r²SCAN with independent particles and HSE06's gap predicts that monoclinic Bi7O5F11 in C2, No. 5 has an Abbe number (νd) of 32.0, a variation of the optical absorption onset with polarisation of 0.33 eV, a high-frequency dielectric constant ε∞ in the independent-particle approximation of 3.93, a photovoltaic efficiency limit for an absorber thickness of 500 nm of 0.0 % and an α(589 nm) of 0.00 per μm.